Calculated properties

CdIn2F4 (cadmium indium fluoride) in No. 139 by r²SCAN+rVV10 → energy above hull 0.0 meV/atom, cohesive energy 3.62 eV/atom, density 6.13 g/cm³
CaFeO3 in P-1 by r²SCAN+U → energy above hull 137 meV/atom, density 3.73 g/cm³
C7H9Cl3GaN in No. 2 by r²SCAN+rVV10 → energy above hull 104 meV/atom, cohesive energy 4.51 eV/atom, density 1.81 g/cm³
Cs2KYBr6 (cesium potassium yttrium bromide) in No. 14 by r²SCAN+rVV10 → energy above hull 10 meV/atom, cohesive energy 3.70 eV/atom, density 3.74 g/cm³
C22H30N12O8Zn in No. 2 by r²SCAN+rVV10 → energy above hull 187 meV/atom, cohesive energy 4.71 eV/atom, density 1.69 g/cm³
KNiAsF6 in No. 143 by r²SCAN+U → energy above hull 139 meV/atom, density 3.40 g/cm³
Ag4(SeO4)I2 in No. 33 by r2SCAN → energy above hull 6 meV/atom, cohesive energy 2.99 eV/atom, density 6.25 g/cm³, formation energy with spin-orbit coupling -0.443 eV/atom
SbAsTe3 in Pnma by r²SCAN+rVV10 → energy above hull 11 meV/atom, cohesive energy 2.73 eV/atom, density 6.08 g/cm³, formation energy with spin-orbit coupling -0.052 eV/atom
Sr4SbSe2 in No. 63 by r²SCAN+rVV10 → energy above hull 71 meV/atom, cohesive energy 4.04 eV/atom, density 4.31 g/cm³, formation energy with spin-orbit coupling -1.759 eV/atom
La7Te (lanthanum telluride) in No. 63 by r2SCAN → energy above hull 36 meV/atom, cohesive energy 4.15 eV/atom, density 6.18 g/cm³, formation energy with spin-orbit coupling -0.422 eV/atom
Na2InAcI6 in R3 by r²SCAN+rVV10 → energy above hull 71 meV/atom, cohesive energy 3.11 eV/atom, density 4.48 g/cm³, formation energy with spin-orbit coupling -1.344 eV/atom
Li4GeIrO6 in No. 5 by r2SCAN → energy above hull 17 meV/atom, cohesive energy 4.69 eV/atom, density 6.09 g/cm³, formation energy with spin-orbit coupling -1.842 eV/atom
Cs2KMo3F12 (cesium potassium molybdenum fluoride) in No. 166 by r²SCAN+U → energy above hull 10 meV/atom, density 4.04 g/cm³
AcBeGeH in P3m1 by r2SCAN → energy above hull 0.0 meV/atom, cohesive energy 4.07 eV/atom, density 7.34 g/cm³, formation energy with spin-orbit coupling -0.680 eV/atom
KAgPo in No. 129 by r²SCAN+rVV10 → energy above hull 7 meV/atom, cohesive energy 2.76 eV/atom, density 6.20 g/cm³, formation energy with spin-orbit coupling -0.521 eV/atom
K2Ru3O8 (potassium ruthenium oxide) in No. 12 by r2SCAN → energy above hull 52 meV/atom, cohesive energy 4.66 eV/atom, density 4.40 g/cm³
C6H19N4O7P in P21 by r²SCAN+rVV10 → energy above hull 80 meV/atom, cohesive energy 4.32 eV/atom, density 1.63 g/cm³
KGdTeSe in No. 160 by r²SCAN+rVV10 → energy above hull 13 meV/atom, cohesive energy 4.42 eV/atom, density 5.20 g/cm³, formation energy with spin-orbit coupling -1.814 eV/atom
Tl3AcSc2Te6 (thallium actinium scandium telluride) in No. 12 by r²SCAN+rVV10 → energy above hull 34 meV/atom, cohesive energy 4.00 eV/atom, density 6.91 g/cm³, formation energy with spin-orbit coupling -1.098 eV/atom
C28H32MnN10O8 in No. 2 by r²SCAN+rVV10 → energy above hull 287 meV/atom, cohesive energy 4.80 eV/atom, density 1.55 g/cm³
lead(II) zirconate in No. 167 by r2SCAN → energy above hull 50 meV/atom, cohesive energy 6.10 eV/atom, density 8.13 g/cm³, formation energy with spin-orbit coupling -2.628 eV/atom; vs observed: PbZrO3 (Pbam): density = 8.3 g/cm³
Rb3Rh2O4 (rubidium rhodium oxide) in No. 63 by r2SCAN → energy above hull 0.0 meV/atom, cohesive energy 3.91 eV/atom, density 5.17 g/cm³
NaCaAlCl6 (sodium calcium aluminum chloride) in No. 149 by r²SCAN+rVV10 → energy above hull 45 meV/atom, cohesive energy 3.88 eV/atom, density 2.29 g/cm³
CuZnI3 (copper zinc iodide) in No. 2 by r²SCAN+rVV10 → energy above hull 57 meV/atom, cohesive energy 2.46 eV/atom, density 5.14 g/cm³, formation energy with spin-orbit coupling -0.410 eV/atom